formula & symmetry & method & average volume per atom [Å3/atom] \\
\hline
HfTiN₂ & R-3m, #166 & r2SCAN & 10.6 \\